Computed values

crystal	symmetry	method	largest screened d-shell local moment in the paramagnetic phase [Bohr magnetons]	largest instantaneous d-shell magnetic moment [Bohr magnetons]	effective mass enhancement
Co3PtSc2	No. 166	PBEsol+DMFT	0.455	1.506	1.649